DFT results

According to DFT-r2SCAN, In6Pd4Sr (space group P-6m2) has an energy above the convex hull of 14 meV/atom, a cohesive energy (E_coh) of 3.56 eV atom⁻¹, an electronic DOS g(EF) of 0.33 per eV per atom, an unenhanced Sommerfeld coefficient γ of 8.6 mJ/(mol K²) and a ρ of 8.57 g/cm^3.

At the DFT-r2SCAN level, Sr3Ga4Ge4 (space group C2/m) shows an energy above the convex hull of 50 meV/atom, a cohesive energy (E_coh) of 3.42 eV atom⁻¹, an electronic DOS g(EF) of 0.24 per eV per atom, an unenhanced Sommerfeld coefficient γ of 6.4 mJ/(mol K²) and a ρ of 5.31 g/cm^3.